compound, functional, shortest distance across [Å], interface dipole [eV]
cubic Ir(110)/orthorhombic BaTiO₃(100) stack, r2SCAN+rVV10, 2.11, 0.371
tetragonal FePt(101)/rhombohedral MoS₂(0001) stack, r2SCAN+rVV10, 2.36, 0.07